r2SCAN meta-GGA gives Ti6NbRh5 (Immm) a principal EFG component V_zz at the Nb site of -0.94 ×10²¹ V/m², an EFG asymmetry parameter η at the Nb site of 0.02, a Nb quadrupolar coupling constant C_Q (absolute value) of 7.27 MHz and a highest zero-field quadrupole resonance frequency of the Nb nuclei of 1.21 MHz.
DFT (PBEsol) predicts that Mn3Co13 (Cmm2) (remark: doubtful) has a ρ_calc of 9.525 g/cm³, an average nearest-neighbor distance ⟨d_NN⟩ of 2.404 Å, a unit cell dimension a of 4.884 Å, a unit cell dimension b of 7.822 Å, a unit-cell edge length c of 8.497 Å and a ⟨d_NN⟩ (Mn site, 12-fold coordination) of 2.424 Å.
r2SCAN+rVV10 gives CaY2Te2Se2 (P2/m) (at 600 K) a phonon thermal conductivity along the a axis of 2.3 W/mK, a κ_L along b of 2.6 W/mK and a lattice thermal conductivity along the c axis of 1.6 W/mK.
r2SCAN meta-GGA gives amorphous Zr23.6Y11.6O64.7 (remark: a learned potential made the glass) a static relative permittivity ε_r of 22.009.
r2SCAN+rVV10 gives HgTaS2 (R-3m) a C11 of 127 GPa, a C12 of 24.8 GPa, a C13 of 8.6 GPa, a C33 of 48.0 GPa, a C44 of 6.2 GPa and a C14 of 4.6 GPa.
r2SCAN meta-GGA predicts that the (0001) surface of AlB2-type ZrB2 (P6/mmm) (terminated by 2 B, with Zr beneath) has a vacuum work function of 6.12 eV. Measurements on it find a work function of 4.58 eV (single crystal, (0001) face).
r2SCAN + spin-orbit coupling gives Fe13Ir3 (Amm2) a magnetocrystalline anisotropy K of 2.96 MJ/m³, a MCA energy of 0.28 meV per magnetic atom, a μ₀H_a of 3.3 T, a hardness parameter κ of 0.86, an upper bound on (BH)_max of 1006 kJ/m³ and a net spin magnetization of 2.25 T.
HSE03 gives NbMo5 (C2/m) an electronic DOS in a window of about ±0.2 eV centered on the Fermi energy of 0.440 states/eV per atom.